Simulation summary

Formula  Symmetry  Functional  Energy above hull [meV/atom]  Cohesive energy [eV/atom]  States at Fermi level [per eV per atom]  Unenhanced Sommerfeld coefficient [mJ/(mol K²)]  Density [g/cm³]
Rb₃Mn₂S₄  C2/c  r2SCAN+rVV10  32  3.66  0.37  7.83  3.29
CaSi₂₃  Pm3̄n  r²SCAN  115  4.50  0.24  13.7  2.15